According to r2SCAN+rVV10, Bi4S7Sn (space group Cm) has a single-crystal elastic constant C44 of 16.6 GPa, a single-crystal elastic constant C55 of 22.7 GPa, a single-crystal elastic constant C66 of 33.4 GPa, a single-crystal elastic constant C15 of -12.8 GPa, a single-crystal elastic constant C25 of -3.8 GPa and a single-crystal elastic constant C35 of -5.4 GPa.

At the r2SCAN level, AsMg2Pt8 (space group P4/mmm) shows a single-crystal elastic constant C11 of 285 GPa, a single-crystal elastic constant C12 of 171 GPa, a single-crystal elastic constant C13 of 161 GPa, a single-crystal elastic constant C33 of 265 GPa, a single-crystal elastic constant C44 of 87.8 GPa and a single-crystal elastic constant C66 of 109 GPa.

At the r2SCAN level, AsPV (space group C2/m) shows a single-crystal elastic constant C11 of 369 GPa, a single-crystal elastic constant C12 of 59.9 GPa, a single-crystal elastic constant C13 of 60.3 GPa, a single-crystal elastic constant C22 of 248 GPa, a single-crystal elastic constant C23 of 90.8 GPa and a single-crystal elastic constant C33 of 283 GPa.

At the r2SCAN level, CsNa3O4Ti (space group P-1) shows a single-crystal elastic constant C45 of 0.5 GPa, a single-crystal elastic constant C46 of -1.8 GPa and a single-crystal elastic constant C56 of -2.0 GPa.

According to r2SCAN, Nb2RhZr2 (space group I4/mmm) has a single-crystal elastic constant C11 of 223 GPa, a single-crystal elastic constant C12 of 116 GPa, a single-crystal elastic constant C13 of 114 GPa, a single-crystal elastic constant C33 of 237 GPa, a single-crystal elastic constant C44 of 46.2 GPa and a single-crystal elastic constant C66 of 39.9 GPa.

According to r2SCAN, AlGa3Ta2 (space group C2/m) has a single-crystal elastic constant C11 of 188 GPa, a single-crystal elastic constant C12 of 101 GPa, a single-crystal elastic constant C13 of 80.8 GPa, a single-crystal elastic constant C22 of 169 GPa, a single-crystal elastic constant C23 of 100 GPa and a single-crystal elastic constant C33 of 250 GPa.

According to r2SCAN, BaCuZn2F8 (space group P-1) has a single-crystal elastic constant C44 of 23.2 GPa, a single-crystal elastic constant C55 of 21.9 GPa, a single-crystal elastic constant C66 of 23.5 GPa, a single-crystal elastic constant C14 of -3.2 GPa, a single-crystal elastic constant C15 of -9.3 GPa and a single-crystal elastic constant C16 of -1.9 GPa.

According to r2SCAN, CaNa2O12P4 (space group P4/nbm) has a single-crystal elastic constant C11 of 127 GPa, a single-crystal elastic constant C12 of 54.4 GPa, a single-crystal elastic constant C13 of 37.4 GPa, a single-crystal elastic constant C33 of 112 GPa, a single-crystal elastic constant C44 of 39.7 GPa and a single-crystal elastic constant C66 of 64.8 GPa.

According to r2SCAN, In5Pt2Sr (space group Immm) has a single-crystal elastic constant C44 of 33.9 GPa, a single-crystal elastic constant C55 of 30.6 GPa and a single-crystal elastic constant C66 of 39.9 GPa.

According to r2SCAN+rVV10, Ag2AsPS4 (space group P1) has a single-crystal elastic constant C24 of 4.7 GPa, a single-crystal elastic constant C25 of 2.3 GPa, a single-crystal elastic constant C26 of -4.0 GPa, a single-crystal elastic constant C34 of -0.6 GPa, a single-crystal elastic constant C35 of -0.7 GPa and a single-crystal elastic constant C36 of -5.3 GPa.

At the r2SCAN level, Al4Ti2Zr3 (space group C2/m) shows a single-crystal elastic constant C11 of 155 GPa, a single-crystal elastic constant C12 of 97.0 GPa, a single-crystal elastic constant C13 of 60.9 GPa, a single-crystal elastic constant C22 of 194 GPa, a single-crystal elastic constant C23 of 50.6 GPa and a single-crystal elastic constant C33 of 199 GPa.

At the r2SCAN level, Al2Rh3Zr (space group P4/mmm) shows a single-crystal elastic constant C11 of 341 GPa, a single-crystal elastic constant C12 of 102 GPa, a single-crystal elastic constant C13 of 147 GPa, a single-crystal elastic constant C33 of 320 GPa, a single-crystal elastic constant C44 of 85.3 GPa and a single-crystal elastic constant C66 of 80.3 GPa.